DFT results

compound & symmetry & method & result \\
\hline
KTlI$_2$ & P4/mmm, No. 123 & PET-OMat-S (machine-learned potential) & unit-cell volume 160.7 Å³; number of atoms in the cell 4; volume per atom 40.18 Å³ \\
Sr$_3$Ti$_5$O$_{12}$ & C2/c, No. 15 & r2SCAN+U & cell volume V (160 atoms) 2147 Å³; volume per atom 13.42 Å³ \\
CdZnTe$_2$ & I-42d, No. 122 & HSE & unit cell volume 511.7 Å³; number of formula units Z 4; volume per atom 31.98 Å³ \\
Mo$_2$RhPt & Cmmm, No. 65 & SCAN+rVV10 & unit-cell volume 116.0 Å³; number of atoms in the cell 8 \\